DFT results

With HSE06+D3(BJ), we obtain for Bi3AsS3Te3 (space group Pm) a volume of the unit cell (10 atoms) of 269.4 Å³.